DFT results

According to r2SCAN, NdCoSi2 [Cmcm] has a ħω_p (intraband, unscreened) of 4.41 eV, a minimum Drude plasma frequency over polarization directions of 2.66 eV, a lowest plasmon excitation energy of 16.32 eV, a total solar absorptance of an opaque surface of 48 %, a daylight transmittance of a 10 nm film of 35 % and a spectral width of the indefinite-permittivity range of 0.00 eV.
According to r2SCAN, Mg2TiNbN4 [P2/m] has a ħω_p (intraband, unscreened) of 4.08 eV, a minimum Drude plasma frequency over polarization directions of 2.84 eV, a lowest plasmon excitation energy of 1.48 eV, an interband absorption edge of 2.00 eV, an above-plasmon transparency window width of 0.52 eV and a total solar absorptance of an opaque surface of 62 %.
At the r²SCAN+rVV10 level, La6AsSe3S2 [C2/m] shows a ħω_p (intraband, unscreened) of 3.72 eV, a minimum Drude plasma frequency over polarization directions of 3.07 eV, a lowest plasmon excitation energy of 1.94 eV, an above-plasmon transparency window width of 0.00 eV, a total solar absorptance of an opaque surface of 48 % and a daylight transmittance of a 10 nm film of 76 %.
At the r2SCAN level, CaAl6 [P4/nbm] shows a ħω_p (intraband, unscreened) of 5.07 eV, a minimum Drude plasma frequency over polarization directions of 3.07 eV, a lowest plasmon excitation energy of 13.97 eV, a −Re(ε)/Im(ε) at a wavelength of 633 nm of 0.10, a total solar absorptance of an opaque surface of 29 % and a daylight transmittance of a 10 nm film of 11 %.
According to r2SCAN, TiVGe [I4/mmm] has a ħω_p (intraband, unscreened) of 3.40 eV, a minimum Drude plasma frequency over polarization directions of 2.67 eV, a lowest plasmon excitation energy of 18.76 eV, a −Re(ε)/Im(ε) at a wavelength of 633 nm of 0.03, a total solar absorptance of an opaque surface of 43 % and a daylight transmittance of a 10 nm film of 22 %.
According to r2SCAN, Ta2Ru5SnB2 [P4/mbm] has a ħω_p (intraband, unscreened) of 2.98 eV, a minimum Drude plasma frequency over polarization directions of 1.46 eV, a total solar absorptance of an opaque surface of 49 %, a daylight transmittance of a 10 nm film of 17 %, a spectral width of the indefinite-permittivity range of 0.00 eV and a mean imaginary part of the interband dielectric function from 800 to 2500 nm of 15.
According to r2SCAN, Ni8Si2As [C2/m] has a ħω_p (intraband, unscreened) of 4.01 eV, a minimum Drude plasma frequency over polarization directions of 3.21 eV, a lowest plasmon excitation energy of 19.53 eV, a −Re(ε)/Im(ε) at a wavelength of 633 nm of 0.21, a total solar absorptance of an opaque surface of 41 % and a daylight transmittance of a 10 nm film of 29 %.
At the r2SCAN level, Fe3Co4 [R-3m] shows a ħω_p (intraband, unscreened) of 6.99 eV, a minimum Drude plasma frequency over polarization directions of 6.83 eV, a lowest plasmon excitation energy of 8.80 eV, a total solar absorptance of an opaque surface of 36 %, a daylight transmittance of a 10 nm film of 26 % and a spectral width of the indefinite-permittivity range of 0.00 eV.